{"formula": "YPt4Au", "sg": "F-43m", "xc": "r2SCAN", "bulk modulus B [GPa]": 193}
{"formula": "LiTaTe2", "sg": "P6_3/mmc", "xc": "PET-MAD-S 1.6 (machine-learned potential)", "formation energy per atom [eV/atom]": -0.67}
{"formula": "ScMgZnSn", "sg": "Pmmm", "xc": "r2SCAN", "ħω_p (intraband, unscreened) [eV]": 5.14, "minimum principal-axis bare plasma energy ħω_p,min [eV]": 4.84, "lowest volume plasmon energy Ep [eV]": 13.81, "percentage of solar radiation absorbed by an opaque slab [%]": 41, "fraction of daylight transmitted by a 10-nm-thick film [%]": 17, "spectral width of the hyperbolic regime [eV]": 0.00}
{"formula": "Co2(TeO3)F2", "sg": "Pnma", "case": "at 600 K", "xc": "r2SCAN+U", "lattice thermal conductivity (κl) along [100] [W/mK]": 2.0, "κ_lat (b axis) [W/mK]": 3.1, "κ_lat (c axis) [W/mK]": 1.8}